RbCuScCl6 (C2) | r2SCAN+rVV10 shifted to the HSE06 gap | refractive index n (λ → ∞) 1.71 | electronic contribution to the dielectric constant 2.93 | RI at 589 nm 1.75 | zero-frequency electronic birefringence Δn(0) 0.105 | birefringence at 589 nm 0.128 | Abbe number 23
Cs2Hg3S4 (Ibam) | r2SCAN+rVV10 shifted to the HSE06 gap | refractive index n (λ → ∞) 2.29 | electronic contribution to the dielectric constant 5.22 | RI at 589 nm 2.42 | zero-frequency electronic birefringence Δn(0) 0.132 | birefringence at 589 nm 0.141 | Abbe number 12
Fr2LiMnH6 (P-3m1) | r2SCAN shifted to the HSE06 gap | refractive index n (λ → ∞) 1.77 | electronic contribution to the dielectric constant 3.13 | RI at 589 nm 1.81 | zero-frequency electronic birefringence Δn(0) 0.002 | birefringence at 589 nm 0.003 | Abbe number 26
C4H10Cl4HfSe2 (P21) | r2SCAN+rVV10 shifted to the HSE06 gap | refractive index n (λ → ∞) 1.81 | electronic contribution to the dielectric constant 3.27 | RI at 589 nm 1.85 | zero-frequency electronic birefringence Δn(0) 0.049 | birefringence at 589 nm 0.055 | Abbe number 29